Within PET-OMat-S (machine-learned potential), MoAl8 (I4/mmm) is found to have a C11 of 76.08 GPa, a C12 of 126.2 GPa, a C13 of 70.50 GPa, a C33 of 136.6 GPa and a C44 of 11.21 GPa.
Within PBE+D3, tetragonal NaBH4 (P4_2/nmc) (remark: in the model cell's axes, which needn't be the real crystal's) is found to have a C11 of 46.7 GPa, a C12 of 9.7 GPa, a C13 of 11.7 GPa, a C33 of 50.9 GPa, a C44 of 9.9 GPa and a C66 of 11.1 GPa.
Within vdW-DF3-opt2, tetragonal MgGeO2 (I4mm) (remark: doubtful: the cell is unstable against strain in DFT) is found to have a C11 of 94.00 GPa, a C12 of 113.3 GPa, a C13 of 35.92 GPa, a C33 of 94.22 GPa and a C44 of 16.82 GPa.